Simulation summary

TiNa2O3 in P2_1/c, gap: G0W0, wavelength: 278, thickness: 500 / r²SCAN+rVV10 with independent particles and G0W0's gap, at 278 nm / refractive index at 278 nm (for photon energies below the direct gap) 1.86 / double refraction at 278 nm (if that is longer than the direct-gap wavelength) 0.133